formula & symmetry & method & remark & result \\
\hline
rhombohedral CsPbF3 & - & PET-MAD-S 1.6 (machine-learned potential) & - & volume of the unit cell (hexagonal axes) 663.2 Å³; number of formula units Z 6 \\
tetragonal Zr2N2O & I4/mmm, #139 & MACE-MPA-0+D3(BJ) (machine-learned potential) & - & volume of the unit cell 180.1 Å³; number of atoms in the cell 10 \\
monoclinic Pb2YNbO6 & C2/m, #12 & PET-OMat-S (machine-learned potential) & - & volume of the unit cell (20 atoms) 296.1 Å³ \\
monoclinic RbI5 & Cc, #9 & r2SCAN+rVV10 & - & volume of the unit cell (Z = 4) 1068 Å³; volume per atom 44.49 Å³ \\
orthorhombic InGaAsSb & Pmm2, #25 & PET-OMat-S (machine-learned potential) & - & volume of the unit cell 119.5 Å³; number of formula units Z 1 \\
tetragonal PtTi & P4/mmm, #123 & DFT-PBEsol & - & volume of the unit cell (2 atoms) 30.65 Å³; volume per atom 15.32 Å³ \\
monoclinic KBaB5O9 & P2_1/c, #14 & rev-vdW-DF2 & - & volume of the unit cell (64 atoms) 791.0 Å³ \\
Tl2BaO4 & Pnma & DFT-r2SCAN & - & volume of the unit cell (Z = 4) 433.7 Å³ \\
rhombohedral Cs2LuScS4 & R-3m, #166 & HSEsol & - & volume of the unit cell (hexagonal axes, 24 atoms) 623.1 Å³ \\
Mn3Pt & Pm-3n & DFT-r2SCAN & not the ground state & volume of the unit cell 121.5 Å³; number of formula units Z 2 \\
cubic CoPTe & P2_13, #198 & DFT-HSE06 & - & volume of the unit cell (12 atoms) 195.5 Å³; volume per atom 16.29 Å³ \\
Sn2GeSeTe2 & P3m1 & DFT-PBE & - & volume of the unit cell 179.9 Å³; number of atoms in the cell 6 \\
orthorhombic YGa4 & Imma, #74 & DFT-r2SCAN & - & volume of the unit cell 374.1 Å³; number of atoms in the cell 20; volume per atom 18.70 Å³ \\
tetragonal Ga2AsBi & P-4m2, #115 & DFT-r2SCAN & - & volume of the unit cell 108.5 Å³; number of atoms in the cell 4; volume per atom 27.13 Å³ \\
HfTa6Nb2 & P-3m1 & PET-OMat-S (machine-learned potential) & - & volume of the unit cell (Z = 1) 168.2 Å³; volume per atom 18.68 Å³ \\
BaGeSe2 & C2/c & r2SCAN+rVV10 & - & volume of the unit cell 509.1 Å³; number of atoms in the cell 16 \\
rhombohedral Li2HfNbIrPtGa2 & R3m, #160 & DFT-r2SCAN & - & volume of the unit cell (hexagonal axes) 357.4 Å³; number of atoms in the cell 24 \\
rhombohedral Sb3GaAs4 & R3m, #160 & DFT-r2SCAN & - & volume of the unit cell (hexagonal axes) 814.8 Å³; number of atoms in the cell 24 \\
In7As5S3 & P3m1 & r2SCAN+rVV10 & - & volume of the unit cell 404.1 Å³; number of formula units Z 1 \\
Rb2RhF5 & P4/mmm & DFT-r2SCAN & - & volume of the unit cell 152.8 Å³; number of atoms in the cell 8; volume per atom 19.10 Å³ \\
Ti2RuO6 & Pmn21 & r2SCAN+U & - & volume of the unit cell (18 atoms) 189.2 Å³ \\
rhombohedral NaIBr2 & R-3m, #166 & DFT-PBEsol & - & volume of the unit cell (hexagonal axes, 12 atoms) 445.4 Å³; volume per atom 37.11 Å³ \\
tetragonal Ir3PtGa4 & P4/mmm, #123 & r2SCAN+SOC & - & volume of the unit cell (Z = 1) 113.1 Å³ \\
tetragonal ordered FeS0.25Te0.75 & P4mm, #99 & PBE+D3(BJ) & - & volume of the unit cell 155.2 Å³; number of atoms in the cell 8 \\
rhombohedral Ba3Cr2O8 & R-3m, #166 & r2SCAN+rVV10 & - & volume of the unit cell (hexagonal axes) 601.4 Å³; number of atoms in the cell 39 \\
hexagonal CsHoS2 & P6_3/mmc, #194 & r2SCAN+rVV10 & - & volume of the unit cell (8 atoms) 225.5 Å³ \\
BaPdSb & P-6m2 & PET-OMat-S (machine-learned potential) & - & volume of the unit cell 91.92 Å³; number of atoms in the cell 3 \\
orthorhombic Ba4Zn5As4O3 & Pmna, #53 & r2SCAN+rVV10 & - & volume of the unit cell (64 atoms) 1341 Å³ \\
orthorhombic In4GaP3Sb2 & Imm2, #44 & DFT-PBEsol & - & volume of the unit cell 553.6 Å³; number of atoms in the cell 20 \\
corundum-type V2O3 & R-3c & PET-OMat-S (machine-learned potential) & - & volume of the unit cell (hexagonal axes, Z = 6) 321.7 Å³ \\
tetragonal CuAl2AsSe2 & I-4m2, #119 & MS-B86bl & - & volume of the unit cell 269.1 Å³; number of formula units Z 2 \\
Sr2ZnO3 & Imm2 & SevenNet-l3i5+D3(BJ) (machine-learned potential) & doubtful & volume of the unit cell (12 atoms) 178.5 Å³ \\